Computed values

With SevenNet-0 (machine-learned potential), we obtain for YTaN₂O [Ima2] a cell volume per atom of 13 Å^3/atom. Calculations on Ca₅Cu₂N₄ [P4/ncc] with DFT-r2SCAN yield a cell volume per atom of 18 Å^3/atom. With GFN1-xTB (tight binding), we obtain for AgI3 [R-3m] a cell volume per atom of 38 Å^3/atom. Calculations on Zr3SeS5 [Cm] with r²SCAN+rVV10 yield a cell volume per atom of 23 Å^3/atom.